First-principles data

Task: estimate the r2SCAN result for Fe71Si8B21 glass (remark: a learned potential made the glass).
Answer: ρ 7.015 g/cc, mean coordination number (MCN) 11.95, avg. bond length 2.455 Å and ΔE_form -0.022 eV/atom

Task: estimate the r²SCAN+rVV10 shifted to the HSE06 gap result for Cl6CuOs (C2/m).
Answer: calculated offset of the absorption onset above the band gap 0.00 eV, absorption threshold for vertical transitions at α = 10 μm⁻¹ 2.95 eV, direct optical absorption coefficient α at λ = 589 nm 0.96 per μm and limiting efficiency of a 0.5-micrometre-thick solar cell based on the direct absorption spectrum 23.4 %

Q: What does HISS give for Zr2SnS2Se4 (P3m1)?
A: The calculated band gap is 1.22 eV.

Task: estimate the r²SCAN+U result for Cl6KPuV (P-31c).
Answer: energy above the hull (EAH) 29 meV atom⁻¹ and mass density 3.33 g/cc

Q: What does r2SCAN give for LaFeCo2 (R-3m)?
A: The ρλ product along the least favorable axis is 45.2 ×10⁻¹⁶ Ω m².

Q: What does PET-MAD-S 1.6 (machine-learned potential) give for Ti3Sn (Cmcm) (-3% biaxial strain in the (001) plane)?
A: The volume per atom is 17.2 A^3/atom.

Q: What does r²SCAN+SOC give for P2Sr2Zn (Cmc21)?
A: The thermopower of the undoped material at 600 K assuming DOS-proportional scattering is -240 μV K⁻¹ and the thermopower of the undoped material at 900 K assuming DOS-proportional scattering is -232 μV K⁻¹.

Q: What does r2SCAN give for BaIr2Sb2 (P21/m)?
A: The absorptive part of the interband relative permittivity at 3 eV is 7.5 and the absorptive part of the interband relative permittivity at 5 eV is 8.1.

Task: estimate the r²SCAN+U result for CrVO3 (R-3).
Answer: mass density 5.05 g/cc and decomposition energy (negative if stable) 1 meV atom⁻¹

Q: What does r2SCAN give for a Pd-for-Ni substitution (site 1 of 2) in HfNi6Ta (P-6m2) (1 out of 18)?
A: The cell length a is 5.177 Å, the c is 4.287 Å, the mean dopant–neighbour distance over the 12 closest atoms is 2.637 Å and the relative change in mean atomic volume is 1.619 %.

Q: What does r2SCAN give for BrHoMoO4 (P-1)?
A: The C11 is 90.3 GPa, the C12 is 14.4 GPa, the C13 is 35.5 GPa, the C22 is 130 GPa, the C23 is 21.3 GPa and the C33 is 118 GPa.

Q: What does r²SCAN+U+rVV10 give for MnMoO6Te (P21212)?
A: The sliding barrier ΔE_slide is 23.29 meV Å⁻² and the sliding energy barrier (higher value if there are two interlayer gaps) is 23.29 meV Å⁻².

Task: estimate the r²SCAN, with independent particles result for Ga6MnNd2 (Fm-3m).
Answer: k (film, λ = 365 nm) 3.23 and n (film, λ = 365 nm) 2.56

Q: What does MACE-MPA-0 (machine-learned potential) give for Pd2PtSc4Zn (R-3m)?
A: The single-crystal elastic constant C44 is 34.20 GPa, the VRH Poisson's ratio is 0.321, the vL (polycrystal) is 4.431 km s⁻¹, the polycrystalline transverse sound velocity is 2.275 km s⁻¹ and the Debye temperature from elastic constants is 288.4 K.

Q: What does r²SCAN+rVV10 give for a film of TiGa3(101) on TeO2(100)?
A: The shortest interatomic distance across the interface is 1.77 Å and the interfacial dipole energy is 0.74 eV.

Q: What does r²SCAN+rVV10 give for a film of HfO2(001) [Pbca] on cubic C(100)?
A: The work per unit area to separate the interface into two free surfaces is 2.75 J/m², the shortest interatomic distance across the interface is 1.45 Å and the interfacial dipole energy is -1.20 eV.

Task: estimate the HSE06 result for a neutral missing Mg atom (site 1 of 3) in LaMg9Y2 (C2/m) (36-atom supercell, elemental reference states) (remark: doubtful: it includes the strain energy of another functional's geometry).
Answer: formation energy E_f 1.53 eV

Q: What does r2SCAN give for Cu2LaPd (Cmcm)?
A: The formation energy per atom is -0.39 eV/atom.

Q: What does r2SCAN give for Cu3GaLa2Sn4 (P-4m2)?
A: The absorption cross section per unit volume of a small sphere in water from 400 to 700 nm is 14 μm²/μm³ and the absorption cross section per unit volume of a small sphere in water from 700 to 1350 nm is 4.7 μm²/μm³.

Task: estimate the r²SCAN+rVV10 result for C16H30CrO4P2 (P-1).
Answer: mean Bader effective charge QB of Cr 1.09 e, mean Bader effective charge QB of H 0.02 e, mean Bader effective charge QB of C -0.01 e, mean Bader effective charge QB of P 1.68 e and mean Bader effective charge QB of O -1.23 e

Q: What does r²SCAN+rVV10 give for a film of MgAl2O4(100) on t-ZrO2(001)?
A: The shortest interatomic distance across the interface is 1.81 Å.

Task: estimate the r²SCAN+SOC result for holes in GaRhF6 (R-3) (remark: The holes are so heavy that they may hop rather than move in bands, which the calculation assumes).
Answer: Seebeck coefficient at 300 K and a carrier concentration of 1e+18 cm⁻³ 847 μV K⁻¹, Seebeck coefficient at 300 K and a carrier concentration of 1e+19 cm⁻³ 649 μV K⁻¹, Seebeck coefficient at 300 K and a carrier concentration of 1e+20 cm⁻³ 450 μV K⁻¹ and Seebeck coefficient at 300 K and a carrier concentration of 1e+21 cm⁻³ 249 μV K⁻¹

Q: What does r²SCAN+U give for BaCaFe4O8 (P-31m)?
A: The magnetization M is 0.00 μB/atom.

Q: What does r²SCAN+D3(BJ) give for BClBrI (P21/m) (at 3 GPa)?
A: The volume per atom is 26.2 A^3/atom.